Simulation summary

[r2SCAN+rVV10] ScSe (100)/LiCl (100) (remark: this method failed a lab check: work of separation): W_sep = 0.247 J/m^2
[DFT-r2SCAN] Na₇O₂(PO₄) (space group Ibam, orthorhombic): electron density-of-states effective mass = 0.46 m_e, effective density of states at the conduction band edge at 300 K = 7.7e+18 cm⁻³, energy separation to the next conduction band = 2.24 eV, m_h* = 16 m_e, density of states effective mass of holes = 19 m_e, effective DOS N_v (T = 300 K) = 2.1e+21 cm⁻³
[DFT-r2SCAN] Zr6WPt (space group I4/mmm), -2.4% uniaxial strain along [110], other dimensions held: frequency of the lowest Γ-point optical mode (negative values denote imaginary frequencies) = 102.0 1/cm
[r2SCAN with spin–orbit coupling] RbIn₂Sn₂Cl₇ (space group Imm2, orthorhombic): E_g (r2SCAN+SOC) = 1.86 eV